Calculated properties

Compound  Symmetry  Theory  V/N [Å³/atom]
orthorhombic PdZr  Cmcm, No. 63  DFT-PBEsol  18
orthorhombic AlRhCo₃Ti₃  C222₁, No. 20  PET-OMat-S (machine-learned potential)  13